First-principles data

## MnPt (110)/MoO3 (100)
r2SCAN+rVV10 results
remark: this method failed a lab check: work of separation
work of separation (WoS): 1.37 J/m²

## trigonal As1 Cd1 Ir1 O6 in P-31c, no. 163
DFT-r2SCAN results
maximum sphere-projected spin moment: 0.77 μ_B

## FeBeSi in Fdd2
DFT-r2SCAN results
hole mass along the a-axis: 1.8 m_0
mh* (∥ c): 4.8 m_0
hole mass along the b-axis: 5.7 m_0

## AlAs/In0.125Ga0.875As on GaAs(110)
HSE06 + SOC results
ΔEc (second layer relative to the first layer): -0.214 eV
ΔEv (first layer relative to the second layer): -0.647 eV
calculated bandgap of the first layer: 1.969 eV
calculated bandgap of the second layer: 1.108 eV

## trigonal Cu2 Hf3 Ir1 in P-3m1, no. 164
DFT-r2SCAN results
imaginary part of the interband dielectric function at 0.5 eV: 80
imaginary part of the interband dielectric function at 0.75 eV: 64
imaginary part of the interband dielectric function at 1 eV: 36
imaginary part of the interband dielectric function at 1.25 eV: 39
imaginary part of the interband dielectric function at 1.5 eV: 35
imaginary part of the interband dielectric function at 2 eV: 16

## CaF2 (111)/AgScO2 (0001)
r2SCAN+rVV10 results
work of separation (WoS): 0.463 J/m²
minimum atom–atom distance between film and substrate: 2.32 Å
interface dipole potential step ΔV: -0.475 eV

## monoclinic Cu1 La8 Sn2 in C2/m, no. 12
DFT-r2SCAN results
partial DOS of La 5d states at EF per eV and La atom: 1.00
partial DOS of La 4f states at EF per eV and La atom: 0.11
partial DOS of Cu 3d states at EF per eV and Cu atom: 0.12
partial DOS of Sn 5s states at EF per eV and Sn atom: 0.019
partial DOS of Sn 5p states at EF per eV and Sn atom: 0.20

## hexagonal Al9 La1 Ni1 in P6_3/mmc, no. 194
DFT-r2SCAN results
formation energy: -0.32 eV per atom